Simulation summary

Formula  Space group  Theory  Remark  Result
tetragonal HfCoPd2  P4/mmm, tetragonal  DFT (PBEsol)  -  magnetic moment 0.8 μB per formula unit
rhombohedral Y4Co3MnO14  R-3m, rhombohedral  r2SCANh  -  magnetic moment 0.00 μB/formula unit
orthorhombic Hf2CrN  Immm, orthorhombic  PBEsol+SOC  -  total magnetic moment 0.34 μB per formula unit
tetragonal CsSn2Br5  I4/mcm, tetragonal  r2SCAN+rVV10  -  magnetic moment 0.00 μB/formula unit
CrB-type SrGe  Cmcm, orthorhombic  r2SCAN meta-GGA  -  total spin moment per formula unit 0.00 μB
hexagonal V3Fe2Ge3B  P6_3/mcm, hexagonal  DFT (PBEsol)  the magnetic order is undecided  total spin moment 0.00 μB per formula unit
monoclinic MgBeSi2P4  C2, monoclinic  r2SCAN+rVV10  -  total spin moment per formula unit 0.00 μB
trigonal HfVTiO6  P3m1, trigonal  DFT-LDA  another spin order may be lower  magnetic moment per formula unit 1.00 μB
monoclinic Cd2P3Cl  C2/c, monoclinic  HSE06 hybrid DFT  -  total spin moment 0.00 μB per formula unit
cubic BaPdSe  P2_13, cubic  r2SCANh  -  total magnetic moment per formula unit 0.00 μB
UFe2Si2  I4/mmm  vdW-DF-cx+SOC  -  magnetic moment per formula unit 0.06 μB
rhombohedral CrP2Se6  R3, rhombohedral  r2SCAN meta-GGA  -  magnetic moment 1.98 μB/formula unit
AgCuPO4  Pbca  r2SCAN+U  -  magnetic moment 0.00 μB per formula unit
rhombohedral Mn4Si3Ge  R3, rhombohedral  r2SCAN meta-GGA  -  total spin moment per formula unit 8.24 μB
rhombohedral K4La3CeTe8  R-3m, rhombohedral  r2SCAN+rVV10  -  magnetic moment per formula unit 1.00 μB
monoclinic InAl3N4  P2_1, monoclinic  r2SCAN meta-GGA  -  total magnetic moment per formula unit 0.00 μB
B2 ZnMn  Pm-3m, cubic  DFT (PBEsol)  other calculations of this phase find no net moment  total spin moment 2.78 μB/formula unit
NiMnO2F2  Cmmm  r2SCAN meta-GGA  not the ground state  magnetic moment per formula unit 5.00 μB
monoclinic Ag2PbAuBr8  P2/m, monoclinic  r2SCAN+rVV10  -  total magnetic moment 1.18 μB per formula unit
orthorhombic MgHf2ZnAl8  Pmm2, orthorhombic  r2SCAN meta-GGA  -  total magnetic moment 0.00 μB per formula unit
orthorhombic MnFe2Co4Ni5  Pmmm, orthorhombic  r2SCAN+rVV10  another spin order may be lower  magnetic moment 19.03 μB/formula unit
LiCl  P42/mnm  r2SCAN meta-GGA  -  magnetic moment per formula unit 0.00 μB
BaMn2Bi2  I4/mmm  HSE12  not the ground state  magnetic moment 9.65 μB per formula unit
tetragonal Ta2Nb3Mo2  I4mm, tetragonal  r2SCAN meta-GGA  -  total spin moment per formula unit 0.00 μB
monoclinic Na4FeO3  Cc, monoclinic  PBE+U  -  magnetic moment per formula unit 0.00 μB
orthorhombic Mo2Co3Pd3  Pmmm, orthorhombic  DFT (PBEsol)  another spin order may be lower  magnetic moment per formula unit 1.05 μB
2H-MoTe2  P63/mmc  r2SCAN+rVV10  -  magnetic moment per formula unit 0.00 μB
orthorhombic Li2FeO3  Cmc2_1, orthorhombic  r2SCAN+U  -  total magnetic moment per formula unit 0.00 Bohr magnetons
monoclinic VF4  P2_1/c, monoclinic  r2SCANh  -  total spin moment per formula unit 0.00 μB
tetragonal Mg4TeSe2S  I-42m, tetragonal  r2SCAN meta-GGA  -  net magnetic moment 0.00 μB per formula unit
monoclinic Ti5O  C2/c, monoclinic  r2SCAN meta-GGA  -  total magnetic moment 0.00 μB/formula unit
Ni2Ge  Pnma  r2SCAN meta-GGA  -  magnetic moment 0.00 μB per formula unit